Computed values

Within r2SCAN+D3, Ba3MgTa2O9 (P-3m1) is found to have a formation energy of -3.36 eV per atom.